Simulation summary

Compound  Symmetry  Case  Theory  Remark  Result
SrRhAl4  Pmma  -  r²SCAN  metallic, and in good metals electrons carry most of the heat  bulk over shear modulus 1.43; longitudinal sound speed 5.54 km/s; transverse sound speed 3.33 km/s; mean sound speed 3.69 km/s; Debye temperature 406 K; minimum lattice thermal conductivity 0.93 W/(m K)
Ag2CdGeS4  Pmn21  self-trapped hole  r²SCAN  no self-trapped carrier was found  trapping energy 0.00 eV
La6Pt2Au  P-31m  -  vdW-DF3-opt1  -  volume 34 Å³/atom
Cu2HgSnTe3S  Cm  -  r2SCAN+rVV10  may be too low, without LO-TO splitting  highest phonon frequency 302 cm-1
Cd3ZnTe4  I-42m  Zn vacancy  HSE  further charges may be stable  transition level below conduction band (+2/0) 1.64 eV
NaCaSb  P-62m  -  r2SCAN+rVV10 shifted to the HSE06 gap  -  computed onset above band gap 0.56 eV; onset of direct absorption at 10 per μm 2.47 eV; direct absorption at 589 nm 2.4 per μm; efficiency of an ideal solar cell 0.5 μm thick by direct absorption 19.9 %
Co4IrGa5  P4/mmm  -  r²SCAN  -  computed band gap 0.0 eV
PbHg10TcTe4S8  P1  -  r2SCAN+rVV10  -  computed band gap 0.1 eV